Simulation summary

When orthorhombic WCoRu (space group Ima2) is calculated with r²SCAN, the net magnetic moment μ is 0.17 μ_B/atom.
We ran r²SCAN on RbLiPuO3 (space group P21/m) and found that its net magnetic moment μ is 0.67 μ_B/atom.
We ran r²SCAN on tetragonal Ni9CuSn2 (space group P4/mmm) and found that its net magnetic moment μ is 0.23 μ_B/atom.
When tetragonal MnAlTaO6 (space group P42nm) is calculated with HSE06, the net magnetic moment μ is 0.00 μ_B/atom.
When orthorhombic CdSnSe (space group Cmme) is calculated with r2SCAN+rVV10, the net magnetic moment μ is 0.00 μ_B/atom.
When antipovite (Cu5O2(PO4)2) is calculated with r²SCAN, the net magnetic moment μ is 0.00 μ_B/atom.
When monoclinic Sr2CuUO6 (space group C2/m) is calculated with r²SCAN, the net magnetic moment μ is 0.00 μ_B/atom.
When a sheet of MnGeTe3 (space group R-3) (1 layer) is calculated with mBEEF, the net magnetic moment μ is 0.80 μ_B/atom.
We ran r²SCAN on Cr5RuRh6 (space group Immm) and found that its net magnetic moment μ is 0.00 μ_B/atom.
We ran r²SCAN on tetragonal Sr2La2Cu2CoO10 (space group I4/mmm) (remark: the magnetic order is undecided) and found that its net magnetic moment μ is 0.13 μ_B/atom.
We ran r²SCAN on monoclinic IrSi4As2 (space group Cm) and found that its net magnetic moment μ is 0.00 μ_B/atom.
When chalcopyrite lithium gallium telluride is calculated with HSE06+D3, the net magnetic moment μ is 0.00 μ_B/atom.